Calculated properties

| formula | system | functional | E(+/2+) - E_VBM [eV] | E_CBM - E(+/2+) [eV] | E(0/+) - E_VBM [eV] | E_CBM - E(0/+) [eV] |
|---|---|---|---|---|---|---|
| scheelite-type CaMoO4 | Mo_i defect | HSE06 | 3.05 | 2.01 | 3.84 | 1.23 |